Calculated properties

Task: estimate the first-order quasi-harmonic phonons in HSE06 (with r2SCAN's k-mesh correction) result for BeLi2GeS4 (I-4).
Answer: average linear thermal expansion coefficient at 300 K (HSE06) 11.4 ppm/°C, mean linear thermal expansion coefficient from 300 to 1000 K calculated with HSE06 13.6 ppm/°C, mode-averaged Gruneisen parameter ⟨γ⟩ from HSE06 at T = 300 K 0.91, thermal pressure coefficient γV at 300 K calculated with HSE06 1.69 MPa/K, Reuss bulk modulus BR at 300 K (HSE06) 48.7 GPa and constant-pressure heat capacity Cp at 300 K (HSE06) 167.2 J/(mol K)

In the lab, GaAsO4 (P3121) shows a heat capacity of 118.26 J/(mol K) (298 K).
Q: What does r2SCAN, harmonic, at constant volume give for GaAsO4 (gallium arsenate) (Pna2_1)?
A: The harmonic heat capacity CV at 298 K (r2SCAN) is 105.6 J/(mol K).